PBEsol+DMFT gives hexagonal AgFeS2 (P6_3/mmc, No. 194) a Sommerfeld coefficient γ of 43.28 mJ/(mol K²).
PBEsol+DMFT gives hexagonal NaNi2Ga (P6_3/mmc, No. 194) a Sommerfeld coefficient γ of 7.260 mJ/(mol K²).